InNaK<sub>2</sub>As<sub>2</sub> in Ibam was studied in HSE, where its high-frequency dielectric constant equals 6.47, its index of refraction equals 2.54, its birefringence Δn equals 0.423, its sub-bandgap reflectance equals 0.190 and its electronic polarizability equals 26.6 Å³ per formula unit.